First-principles data

According to r²SCAN, La₂Ga₆Al (P3̄m1, No. 164) has a worst-axis ρ_0λ of 35.3 ×10⁻¹⁶ Ω m². According to r²SCAN, Zr₂MnZn₆ (P3̄m1, No. 164) has a worst-axis ρ_0λ of 31.7 ×10⁻¹⁶ Ω m². At the r²SCAN level, Hf₄Zr₂Ga₃N₃ (C2/c, No. 15) shows a worst-axis ρ_0λ of 23.9 ×10⁻¹⁶ Ω m². According to r²SCAN, NiCu₅Ga₂ (Pbam, No. 55) has a worst-axis ρ_0λ of 9.28 ×10⁻¹⁶ Ω m². According to r2SCAN+U+rVV10, BaAgMnCl₆ (P3̄1c, No. 163) has a worst-axis ρ_0λ of 111 ×10⁻¹⁶ Ω m² and a spin polarization of the current of 100 %. At the r²SCAN level, CeRu₃B₂ (P6/mmm, No. 191) shows a worst-axis ρ_0λ of 17.3 ×10⁻¹⁶ Ω m². According to r²SCAN, Ba2SrZn (P4/mmm) has a worst-axis ρ_0λ of 31.7 ×10⁻¹⁶ Ω m² and a spin polarization of the current of -2 %. At the r²SCAN level, SrCuSn (Imm2, No. 44) shows a worst-axis ρ_0λ of 74.7 ×10⁻¹⁶ Ω m². According to r²SCAN, Y₃FeAl₃Ge₂ (P6̄2m, No. 189) has a worst-axis ρ_0λ of 998 ×10⁻¹⁶ Ω m². According to r2SCAN+rVV10, Pr2BiN (P4/nmm) has a worst-axis ρ_0λ of 113 ×10⁻¹⁶ Ω m². According to r2SCAN+U, Ca₃GdTi₄O₁₂ (Pm, No. 6) has a worst-axis ρ_0λ of 53.6 ×10⁻¹⁶ Ω m² and a spin polarization of the current of -100 %. At the r²SCAN level, CaRu4P3 (P4/mmm) shows a worst-axis ρ_0λ of 14.6 ×10⁻¹⁶ Ω m². At the r²SCAN level, Fe₂Pd₃Cu₃ (Immm, No. 71) shows a worst-axis ρ_0λ of 16.9 ×10⁻¹⁶ Ω m² and a spin polarization of the current of 46 %. According to r²SCAN, Y₁₂Ni₅Ga (Immm, No. 71) has a worst-axis ρ_0λ of 33.8 ×10⁻¹⁶ Ω m². At the r²SCAN level, BaCo₆As₄ (I4/mmm, No. 139) shows a worst-axis ρ_0λ of 38.3 ×10⁻¹⁶ Ω m². According to r²SCAN, HfSb (Cmcm, No. 63) has a worst-axis ρ_0λ of 31.3 ×10⁻¹⁶ Ω m². According to r²SCAN, Ac₂IrHg (R3̄m, No. 166) has a worst-axis ρ_0λ of 18.6 ×10⁻¹⁶ Ω m². At the r²SCAN level, Sr3Mg6Zn5 (Pmmn) shows a worst-axis ρ_0λ of 38.3 ×10⁻¹⁶ Ω m². According to r²SCAN, YMgAl₃ (Cmcm, No. 63) has a worst-axis ρ_0λ of 70.1 ×10⁻¹⁶ Ω m². At the r²SCAN level, NbRh3Zn2 (Cmmm) shows a worst-axis ρ_0λ of 46.9 ×10⁻¹⁶ Ω m². According to r²SCAN, VPd6Zn5 (Cmmm) has a worst-axis ρ_0λ of 32.4 ×10⁻¹⁶ Ω m². According to r²SCAN, Cu₂AuGa (P4/mmm, No. 123) has a worst-axis ρ_0λ of 8.57 ×10⁻¹⁶ Ω m². According to r²SCAN, Ta₂IrSi₂ (C2/m, No. 12) has a worst-axis ρ_0λ of 33.2 ×10⁻¹⁶ Ω m². At the r²SCAN level, CrCoB₃ (Cmcm, No. 63) shows a worst-axis ρ_0λ of 22.4 ×10⁻¹⁶ Ω m².